Calculated properties

[DFT-r2SCAN] PdKH2 (Cmcm): volume of the conventional unit cell (Z = 4) = 295.8 Å³
[DFT-PBEsol] Al4GaPSb4 (R3m): volume of the conventional unit cell (hexagonal axes) = 815.3 Å³, number of formula units Z = 3, volume per atom = 27.18 Å³
[DFT-r2SCAN] Na8Ga26N25 (P3m1): volume of the conventional unit cell = 815.4 Å³, number of formula units Z = 1, volume per atom = 13.82 Å³
[DFT-r2SCAN] GaCdSbTe (R3m): volume of the conventional unit cell (hexagonal axes, Z = 3) = 382.3 Å³, volume per atom = 31.86 Å³
[DFT-r2SCAN] SiO2 (silica) (C2/m): volume of the conventional unit cell (18 atoms) = 147.0 Å³, volume per atom = 8.165 Å³
[DFT-r2SCAN] Mn9O8Cl2 (P-4m2): volume of the conventional unit cell (19 atoms) = 277.8 Å³, volume per atom = 14.62 Å³
[DFT-PBEsol] SnF2 (P42/mnm) (remark: doubtful): volume of the conventional unit cell = 113.4 Å³, number of atoms in the cell = 6
[DFT-r2SCAN] In8Co16Zr7Sc (I4mm): volume of the conventional unit cell (Z = 2) = 1000 Å³
[DFT-PBEsol] Ir4W3MoZr4Hf4 (P-43m): volume of the conventional unit cell = 277.3 Å³, number of atoms in the cell = 16
[DFT (LDA)] Pt2Ta (Cmcm): volume of the conventional unit cell (Z = 4) = 187.9 Å³
[revPBE] diamond-cubic tin: volume of the conventional unit cell = 300.6 Å³, number of atoms in the cell = 8
[r2SCAN+rVV10] Au5MoP4 (P4/mmm): volume of the conventional unit cell = 173.2 Å³, number of atoms in the cell = 10
[rev-vdW-DF2] Sn2PtS6 (P-3m1): volume of the conventional unit cell (Z = 1) = 192.6 Å³
[DFT-r2SCAN] NiFeSi2 (R3): volume of the conventional unit cell (hexagonal axes, 48 atoms) = 517.9 Å³
[DFT-PBEsol] CuAuZn4 (P4/mmm): volume of the conventional unit cell = 83.01 Å³, number of atoms in the cell = 6
[DFT-r2SCAN] IrRuEuGe2 (F222): volume of the conventional unit cell = 368.2 Å³, number of formula units Z = 4
[rev-vdW-DF2] Mo3S5Te (P3m1): volume of the conventional unit cell (Z = 1) = 168.7 Å³
[DFT-PBEsol] NbSiC2 (P3m1): volume of the conventional unit cell = 144.9 Å³, number of formula units Z = 3, volume per atom = 12.07 Å³
[r2SCAN+rVV10] Bi2AlBa (Cmcm): volume of the conventional unit cell (16 atoms) = 536.2 Å³
[TM] PtMn2W (P4/mmm) (remark: doubtful): volume of the conventional unit cell (Z = 1) = 54.36 Å³
[AM05] ZrSiO4 (F-43m): volume of the conventional unit cell (24 atoms) = 562.3 Å³
[DFT-PBEsol] RbAs (Cmcm): volume of the conventional unit cell (Z = 4) = 273.9 Å³
[r2SCAN+U] PtCuAgF6 (P4_2nm): volume of the conventional unit cell = 253.8 Å³, number of formula units Z = 2
[MACE-MPA-0 (machine-learned potential)] Mo2Ti (Fd-3m): volume of the conventional unit cell (24 atoms) = 400.4 Å³